{"formula": "MoNiP", "sg": "P6̄2m", "case": "neutral Va_Ni center, Ni-rich regime", "xc": "DFT (r2SCAN)", "unrelaxed E_form [eV]": 1.05, "change in net magnetic moment [μ_B]": 0.0}